DFT results

| Crystal | Symmetry | Functional | Result |
|---|---|---|---|
| Be2InSi2N5 | R-3m | DFT-r2SCAN | magnetic moment per formula unit 0.00 μB |
| tetragonal TlBa4Cu3O8 | P4/mnc | DFT-r2SCAN | magnetic moment 0.00 μB per formula unit |